Crystal; Symmetry; Case; Theory; Remark; Result; experiment
SnCdCu₂Te₃Se; Cm, no. 8; -; r2SCAN+rVV10; -; "shear modulus 21 GPa; Young's modulus 55 GPa"; -
Sc3Ni4; R-3; -; r2SCAN; -; "elastic constant (C11) 150 GPa; elastic constant (C12) 103 GPa; elastic constant (C13) 91.0 GPa; elastic constant (C33) 193 GPa; elastic constant (C44) 32.8 GPa; elastic constant (C14) 0.3 GPa"; -
Ba2Fe2O5; Imma; -; r2SCAN+U; -; formation energy -2.3 eV/atom; -
C₃₀H₂₂; P1̄, no. 2; -; r2SCAN+rVV10; -; "elastic constant (C11) 14.0 GPa; elastic constant (C12) 10.1 GPa; elastic constant (C13) 6.3 GPa; elastic constant (C22) 15.8 GPa; elastic constant (C23) 8.3 GPa; elastic constant (C33) 22.7 GPa"; -
AuTa₅S; F4̄3m, no. 216; -; r2SCAN; -; "plasma frequency 1.78 eV; rms Fermi velocity 2.08 ×10⁵ m/s; resistivity times mean free path 34.9 ×10⁻¹⁶ Ω m²"; -
NaSi₃BO₈; P1̄, no. 2; -; HSE06; -; bulk modulus 73 GPa; bulk modulus = 69 GPa (reedmergnerite, single crystal, high-pressure X-ray diffraction)
NaPuMoO₈Se; I4̄, no. 82; -; r2SCAN; -; magnetic moment 0.4 μB/atom; -
NbFeSr₂O₆(111); Fm3̄m, no. 225; a half layer of Fe termination above SrO₃, from the bulk band edges; r2SCAN+U; -; surface electron affinity 2.0 eV; -
LaCrO4; C2/c; on the lattice of LaMoO4; PBEsol+DMFT; -; "largest lasting moment of a d shell in the paramagnet 1.007 μB; largest instantaneous moment of a d shell 1.825 μB; mass enhancement of the quasiparticles 2.436"; -
SbSe₂; P3̄m1, no. 164; Mössbauer hyperfine parameters of 121Sb; r2SCAN+rVV10; -; "isomer shift against InSb (Sb) -3.83 mm/s; quadrupole coupling (Sb) -0.99 mm/s; field gradient Vzz (Sb) 2.25 ×10²¹ V/m²; field gradient's asymmetry (Sb) 0.00"; -
CeIrIn5; P4/mmm; 193Ir Mössbauer spectrum; r2SCAN; -; isomer shift against Ir metal (Ir) -0.76 mm/s; -
Zr₂MnS₄; Cm, no. 8; -; r2SCAN; metallic, and in good metals electrons carry most of the heat; "bulk over shear modulus 2.36; longitudinal sound speed 4.74 km/s; transverse sound speed 2.47 km/s; mean sound speed 2.76 km/s; Debye temperature 299 K; minimum lattice thermal conductivity 0.71 W/(m K)"; -
NiCo₃Cr; P1̄, no. 2; -; r2SCAN; -; "resistivity times mean free path along worst axis 14.4 ×10⁻¹⁶ Ω m²; spin polarisation of current 16 %"; -
HfNiBi₂O₆; P2₁/c, no. 14; -; r2SCAN+U shifted to the HSE06 gap; -; "refractive index at 589 nm (along b) 2.47; refractive index at 589 nm (nearly perpendicular to the ab plane) 2.49; refractive index at 589 nm (at 10° from a) 2.52"; -
Lu2AsTe; R-3m; (10-17) surface; r2SCAN+rVV10; -; work function 3.5 eV; -
BiNaO₂; C2/c, no. 15; -; r2SCAN; -; calculated band gap 1.5 eV; -
Zn₅MgS₂Se₄; Cm, no. 8; -; HSE06; -; formation energy -1.0 eV/atom; -
BN; -; Ti hopping between interstitial positions, zinc-blende, +2 charge state; r2SCAN; this method missed its lab check; migration barrier (in all three dimensions) 1.13 eV; -
BiRuSc₄; C2/c, no. 15; -; r2SCAN; -; net spin moment (with spin-orbit coupling) 0.86 μB per formula unit; -
La2CuZn3Al4; P-4m2; -; r2SCAN; -; "plasma frequency 4.56 eV; rms Fermi velocity 6.69 ×10⁵ m/s; resistivity times mean free path 16.4 ×10⁻¹⁶ Ω m²; lowest plasma frequency 3.89 eV; highest plasma frequency 4.86 eV; resistivity times mean free path along best axis 14.5 ×10⁻¹⁶ Ω m²"; -
In₄Rh₂LaSr; Amm2, no. 38; -; r2SCAN; -; "unscreened plasma energy of free electrons 3.76 eV; least unscreened plasma energy over polarisations 3.54 eV; lowest plasmon 12.09 eV; sunlight absorbed by an opaque piece 45 %; daylight through a 10 nm film 29 %; width of hyperbolic range 0.00 eV"; -
U₃CeK₃S₈; R3̄m, no. 166; -; r2SCAN+rVV10; -; "states at the Fermi level per eV per atom of its element (Ce 5d) 0.11; states at the Fermi level per eV per atom of its element (Ce 4f) 0.45; states at the Fermi level per eV per atom of its element (U 6d) 0.13; states at the Fermi level per eV per atom of its element (U 5f) 1.08; states at the Fermi level per eV per atom of its element (S 3p) 0.056"; -
Fm3̄m strontium sulfide (100) covered by Fm3̄m zirconium carbide (100); -; -; r2SCAN+rVV10; -; "shortest distance across 2.84 Å; interface dipole 0.79 eV"; -
SnZr₃O₈(001); P1, no. 1; -; r2SCAN; -; surface energy 1.4 J/m2; -
Ru₃NiY₄; I4/mmm, no. 139; -; r2SCAN; -; "site moments (Y) -0.03 μB; site moments (Ni) 0.46 μB"; -
Al₄SrS₇; Pmn2₁, no. 31; -; r2SCAN; -; electron effective mass 0.60 m_e; -
V₂YLaO₈; I4̄m2, no. 119; at 9 GPa; TM; -; calculated smallest direct gap 3.106 eV; -
GaIn₂PSb₂(112̄0); P3m1, no. 156; 4.4 Å thick layer; TASK; -; surface electron affinity 3.2 eV; -
CrW₄Nb₃; P4/mmm, no. 123; -; r2SCAN; -; "electrons per atom (filled shells, Nb 4d) 4.3; band centre from the Fermi level (filled shells, Nb 4d) -2.29 eV; electrons per atom (filled shells, W 5d) 4.9; band centre from the Fermi level (filled shells, W 5d) -2.27 eV; electrons per atom (filled shells, Cr 3d) 5.1; band centre from the Fermi level (filled shells, Cr 3d) -1.95 eV"; -
NiCo₂W; P4/mmm, no. 123; same cell size and shape as TiCo₂Ni; PBEsol+DMFT; -; "largest lasting moment of a d shell in the paramagnet 0.104 μB; largest instantaneous moment of a d shell 1.466 μB; mass enhancement of the quasiparticles 1.254"; -
Au5In; C2/m; -; r2SCAN; -; "shear modulus 15.8 GPa; Young's modulus 45.7 GPa; Poisson ratio 0.44; density 16.8 g/cm³; hydrostatic bulk modulus 136 GPa; universal anisotropy index 0.97"; -
P63/mmc Mg(0001) on Fd-3m Mg2GeO4(110); -; -; r2SCAN+rVV10; this method failed a lab check: work of separation; work of separation 2.30 J/m²; -